First-principles data

compound, space group, case, method, remark, result
orthorhombic BaPbO₃, -, holes in the valence band, r²SCAN + spin-orbit coupling, "The undoped crystal's own electrons and holes change the coefficient by 10 μV/K or more up to 10¹⁸ per cm³ at 300 K, up to 10²⁰ at 600 K and up to 10²⁰ at 900 K, and the second set's often at heavier doping and lower temperature too. Those values, of which some even have their sign reversed, hang on the gap, and on giving electrons and holes the same relaxation time. r2SCAN usually makes a gap too narrow. HSE06 gives these bands a gap of 0.49 eV", peak relaxation-time-normalized power factor at 300 K 27 ×10¹⁰ W/(m K² s); peak relaxation-time-normalized power factor at 600 K 63 ×10¹⁰ W/(m K² s); peak relaxation-time-normalized power factor at 900 K 76 ×10¹⁰ W/(m K² s)
Na3Bi3US8, R-3m, -, HSE06, -, computed smallest valence-to-conduction band separation at the same k-point 2.40 eV
PbY4N3, P63/mmc, -, r2SCAN, -, ΔEf -1.63 eV/atom
SiO2, I4/mmm, -, r2SCAN, -, E(VB) − E(VB−1) 0.07 eV
C₁₁H₁₁IN₄O, P1̄, -, r²SCAN+rVV10, -, me* at 18° from the ab-plane normal 5.4 m0; electron effective mass at 18° from the normal to the bc plane 15 m0; effective mass of electrons (22° from the normal to the a–c plane) 17 m0
Hf₄GeC₂S, P6̄m2, -, r2SCAN, -, density of states at the Fermi energy including spin-orbit interaction 0.34 per eV per atom
ErMoC₂, Pnma, -, r2SCAN, -, K0 213 GPa
olivine-type Mn₂GeSe₄, -, -, r2SCAN, -, average QTAIM atomic volume of Mn 12.8 Å3; average QTAIM atomic volume of Ge 15.8 Å3; average QTAIM atomic volume of Se 30.7 Å3
Y₃IrAl₃Sn₂, P6̄2m, -, r2SCAN, -, reflectivity at 450 nm 49 %; reflectivity at 550 nm 49 %; reflectivity at 633 nm 48 %; reflectivity at 650 nm 49 %
La₄MgIn₁₂, Im3̄m, -, r2SCAN, -, unscreened plasma frequency 3.75 eV; root-mean-square Fermi velocity 4.92 ×10⁵ m/s; product of resistivity and mean free path 20.2 ×10⁻¹⁶ Ω m²
HfZr3O8, I-42m, -, r2SCAN, -, "electron DOS effective mass 1.0 m0; 300 K effective density of conduction-band states NC 2.6e+19 per cm³; energy difference between the first and second conduction bands 0.31 eV; effective mass of a hole (m*h) 1.9 m0; m*_DOS,h 8.7 m0; effective density of states at the valence band edge at 300 K 6.5e+20 per cm³"
Zr₂H₃Se, P6₃/mmc, -, r2SCAN, -, calculated density 6.44 g/cc; E_compound − E_competing phases 205 meV atom⁻¹; cohesive energy of the solid 4.17 eV/atom; DOS at EF 0.63 per eV per atom
Si2GeSn, Pmm2, "Sb substituting for Sn (next to 2 Ge and 2 Sn), 1 in 8", r2SCAN, -, D(E) averaged from about 0.4 eV below to about 0.4 eV above EF 0.184 states/eV per atom
Ga2AlAs3, I-4m2, +1.2% biaxial strain in the (001) plane, HSE06@PBE, -, computed minimum vertical band gap 1.428 eV
Hf₆AlBi₂, P6̄2m, -, r2SCAN, -, minimum hafnium–aluminum bond distance d_min 2.69 angstrom; minimum hafnium–bismuth bond distance d_min 2.97 angstrom
CaLu2O4, Fd-3m, -, MACE-MPA-0+D3(BJ) (machine-learned potential), -, K0 121 GPa
a-Te₄₆Ge₂₀Sb₂₀Si₁₄, -, -, r²SCAN+rVV10, a learned potential made the glass, "vibrational specific heat (harmonic, T = 500 K) 0.241 J/(g K); vibrational specific heat (harmonic, T = 600 K) 0.242 J/(g K)"
KLuMg₆S₈, Fm3̄m, -, r2SCAN, -, mean atomic volume 19.5 A^3/atom
La₂MgAlO₆, R3̄, -, r2SCAN, -, Curie point 155 K; magnetic transition temperature (MFA) 195 K; Weiss temperature θW 195 K; width of the magnon spectrum 840 meV
SnMoSSe₃, Pm, -, rVV10, -, ΔEf -0.36 eV/atom
V(110) on ZrO2(100) (polar orthorhombic hafnia structure), -, -, r²SCAN+rVV10 with HSE06 band edges, -, n-type Schottky barrier 1.11 eV
MoP₂ (010)/InGaN₂ (100) [wurtzite (11-20)], -, -, r²SCAN+rVV10 with HSE06 band edges, this method failed a lab check: a barrier's change between two metals on one substrate, n-type Schottky barrier -0.19 eV; p-type Schottky barrier 1.79 eV
CsRb₂ReO₄, I4̄, -, HSE06, -, unit cell dimension a 6.518 angstrom; calculated density 5.075 g/cc; average nearest-neighbor distance 2.220 angstrom
FeGeOS, Pca21, at 300 K, r2SCAN, -, phonon thermal conductivity (κph) 2.2 W/m·K; lattice thermal conductivity without isotope scattering 2.2 W/m·K; lattice thermal conductivity of a polycrystal with 100 nm grains 1.7 W/m·K; thermal diffusivity α (lattice only) 1.0 mm²/s; volumetric heat capacity at constant volume 2.11 MJ/(m³ K); heat-capacity-weighted mean anharmonic linewidth relative to frequency (%) 3.5